Simulation summary

## BaO2PU (Cmcm)
DFT (r2SCAN) results
maximum spin moment within an atomic sphere: 0.83 μB

## Bi10O12(SeO4)3 (C2), holes
HSE06 with spin–orbit coupling results
remark: The holes are so heavy that they may hop rather than move in bands, which the calculation assumes
Seebeck coefficient at 300 K and a carrier concentration of 1e+18 cm⁻³: 720 μV K⁻¹
Seebeck coefficient at 300 K and a carrier concentration of 1e+19 cm⁻³: 522 μV K⁻¹
Seebeck coefficient at 300 K and a carrier concentration of 1e+20 cm⁻³: 322 μV K⁻¹
Seebeck coefficient at 300 K and a carrier concentration of 1e+21 cm⁻³: 113 μV K⁻¹

## C15 Fe2Gd (Fd-3m)
vdW-DF2 results
lattice parameter a: 7.496 angstrom
lab value: a = 7.43 Å (MgCu2 type, powder, X-ray diffraction)

## CuLi2Sn2 (I41/amd)
DFT (r2SCAN) results
shear modulus: 32.1 GPa
Young's modulus E: 80.4 GPa
Poisson's ratio: 0.25
ρ: 5.56 g/cm3
incompressibility K: 53.9 GPa
universal anisotropy index A^U: 0.48

## Ba3F12Sc2 (P4/mbm), at 300 K
DFT (r2SCAN) results
lattice thermal conductivity along the a axis within a single 100 nm grain: 1.5 W/(m K)
intragrain lattice thermal conductivity along b for a grain size of 100 nm: 1.5 W/(m K)
lattice thermal conductivity κL of an individual 100 nm crystallite along the c axis: 1.8 W/(m K)

## CaGa2Pd4 (P42/mnm)
DFT (r2SCAN) results
density of electronic states at εF: 0.37 per eV per atom

## Sb substituting for Si at the NiSi(001)/Si(001) interface, 0.56×10¹⁴ per cm²
DFT (r2SCAN) results
remark: an idealized interface; this method failed its lab check
change in electron barrier height upon doping: -0.09 eV

## spinel Cu2GeO4 (I41/amd), at 300 K
DFT (r2SCAN) results
3rd-order/2nd-order force ratio in percent for thermal displacements with classical statistics: 18
percentage contribution of four-phonon processes to the scattering of heat-carrying phonons: 9
percentage of κ_lat carried by phonon coherences: 2

## B2MgO6Sn (R-3), Mg-on-Sn antisite (Mg(Sn)), in the growth that favours it most
r2SCAN with HSE06 band edges results
remark: further charges may be stable
E_form (EF at midgap): 1.58 eV

## AlCuFeO4 (P21), at 300 K
r2SCAN+U results
lattice thermal conductivity: 7.5 W/(m K)
monoisotopic lattice thermal conductivity: 7.5 W/(m K)
phonon thermal conductivity κph in grains of size 100 nm: 4.3 W/(m K)
lattice heat diffusivity: 2.4 mm²/s
volumetric heat capacity at constant volume: 3.09 MJ/(m³ K)
heat-capacity-weighted relative anharmonic linewidth (% of phonon frequency): 2.2

## K3LaGe2O7 (P63/mmc)
DFT (r2SCAN) results
effective mass of conduction electrons within the a–b plane: 0.59 mₑ
electron m* (∥ c): 0.54 mₑ

## Mo2SiGe (Amm2)
DFT (PBEsol) results
density of states within about 0.2 eV of the Fermi energy: 0.540 states/eV per atom
VRH shear modulus G: 101.3 GPa
VRH Young's modulus: 261.6 GPa
directionally averaged bare plasma frequency: 3.579 eV
direction-averaged ρλ: 15.86 10⁻¹⁶ Ω m²
Poisson's ratio (Hill): 0.292

## CuV3 (Cmmm), at 5 GPa
DFT (PBEsol) results
lowest zone-center optical phonon frequency (negative if imaginary): 98.57 cm⁻¹

## O4SiZn2 (I-42d)
DFT (r2SCAN) results
static dielectric constant ε0: 8.9
lab value: O4SiZn2 (willemite, R-3): static permittivity = 6.6 (ceramic, microwave frequency)

## BiNbO6Sr2 (Pn-3)
DFT (r2SCAN) results
calculated lowest direct bandgap: 2.48 eV
calculated fundamental gap including spin–orbit effects: 1.98 eV

## NpRh2Ge2 (I4/mmm)
LDA (VWN) results
density of states within about 0.2 eV of the Fermi energy: 2.200 states/eV per atom
spin polarization around the Fermi energy: 78.48 %
largest single-site spin moment (m_max): 3.566 μB

## Li2PuS4Y (P2/m)
DFT (r2SCAN) results
net spin moment: 0.62 Bohr magnetons per atom

## Fe2La2S5 (Cmc21), gap: own, wavelength: 589, thickness: 500
DFT (r2SCAN) results
calculated absorption onset relative to the band gap: 0.00 eV
refractive index at a wavelength of 589 nm: 2.93
birefringence Δn at 589 nm: 0.484

## Cr2Si3Ti3 (P63/mcm)
DFT (r2SCAN) results
maximum local magnetic moment: 1.24 μB
magnetisation μ0M: 0.00 T
Fermi-level spin polarization magnitude: 0.00 %
energy change from FM to the most stable non-FM ordering: -21 meV per magnetic atom

## YInC3N6 (Cm)
hybrid DFT (HSE06) results
calculated lowest direct bandgap: 3.149 eV
median optical transition energy: 7.926 eV

## NaLi3Ni4F12 (Im-3)
hybrid DFT (HSE06) results
maximum absolute site-projected moment within Ni spheres: 1.75 μB

## VCo8Al7 (Pm-3m)
DFT (r2SCAN) results
shear modulus: 125 GPa
Young's modulus E: 306 GPa

## Ba2LaMn3O7 (Pmmm)
r2SCAN, quasi-harmonic to first order results
αV/3 at 300 K (r2SCAN): 12.6 10⁻⁶/K
r2SCAN average linear TEC in the range 300–1000 K: 13.9 10⁻⁶/K
Grüneisen γ (300 K, r²SCAN): 1.79
thermal pressure coefficient αK_T at 300 K calculated with r²SCAN: 4.48 MPa/K

## K2O12P4Sr(100) (I-4), O termination above half a layer of O, P, 3 O, P and O, from the bulk band edges
hybrid DFT (HSE06) results
conduction band minimum below the vacuum level: 2.76 eV